First-principles data

Calculations on Y3Rh2Ir [P-3m1] with r²SCAN yield a wavelength of the dip in reflectivity of 420 nm and a reflectance at the dip minimum of 31 %. With r²SCAN, we obtain for In$_{2}$AuS$_{3}$Cl [R$\bar{3}$m, no. 166] a nearest-neighbour Au–S distance of 2.42 Å, a nearest-neighbour In–S distance of 2.59 Å and a nearest-neighbour In–Cl distance of 2.74 Å.